{"compound": "LaOSn (0 0 1) surface", "space_group": "#129", "system": "outermost layer Sn, subsurface Sn and, on the other side, outermost layer La, subsurface 2 O", "method": "DFT (r2SCAN)", "γ_avg [J/m^2]": 1.11, "isotropic part of the mean tensile surface stress [N/m]": -0.4}
{"compound": "cubic antiperovskite OSnSr3 (1 1 1) surface", "system": "outermost layer O, subsurface Sr3Sn and, on the other side, outermost layer Sr3Sn, subsurface O", "method": "r2SCAN+rVV10", "γ_avg [J/m^2]": 1.19, "isotropic part of the mean tensile surface stress [N/m]": -0.3}
{"compound": "GaNb5Sb2 (1 1 0) surface", "space_group": "#140", "system": "outermost layer 2 Ga, subsurface 2 Nb and, on the other side, outermost layer 2 Nb, subsurface Sb", "method": "DFT (r2SCAN)", "γ_avg [J/m^2]": 1.88, "isotropic part of the mean tensile surface stress [N/m]": 2.1}
{"compound": "Si3Y4 (1 0 0) surface", "space_group": "#220", "system": "outermost layer Si, subsurface 2 Y and, on the other side, outermost layer 2 Y, subsurface 2 Si", "method": "DFT (r2SCAN)", "γ_avg [J/m^2]": 1.42, "isotropic part of the mean tensile surface stress [N/m]": 0.6}
{"compound": "niobium diselenide (0001) surface", "space_group": "#194", "system": "outermost layer Se, subsurface Nb", "method": "r2SCAN+rVV10", "γ_avg [J/m^2]": 0.21, "energy per unit area to cleave the crystal [meV/Å²]": 26.8, "isotropic part of the mean tensile surface stress [N/m]": 0.1}
{"compound": "Ca3Zn4In2", "space_group": "C2/m", "system": "(20-1) surface, ending in Zn over Zn and, on the other side, ending in Ca over Zn", "method": "DFT (r2SCAN)", "γ_avg [J/m^2]": 0.89, "isotropic part of the mean tensile surface stress [N/m]": 0.3}
{"compound": "Ga2MgO8V3 (1 0 0) surface", "space_group": "#12", "system": "outermost layer MgVO4, subsurface Ga and, on the other side, outermost layer Ga, subsurface V2O4", "method": "DFT (r2SCAN)", "γ_avg [J/m^2]": 1.30, "isotropic part of the mean tensile surface stress [N/m]": 1.1}
{"compound": "SrMg11Ag", "space_group": "C2/m", "system": "(110) surface, ending in Mg over Mg3Ag and, on the other side, ending in Mg over SrMg4", "method": "DFT (r2SCAN)", "γ_avg [J/m^2]": 0.76, "isotropic part of the mean tensile surface stress [N/m]": 0.3}
{"compound": "In3RbS5 (0 0 1) surface", "space_group": "#10", "system": "outermost layer a half-occupied layer of Rb, subsurface S", "method": "r2SCAN+rVV10", "γ_avg [J/m^2]": 0.42, "occupied surface-state energy referenced to the valence band top [eV]": 0.30, "isotropic part of the mean tensile surface stress [N/m]": 0.3}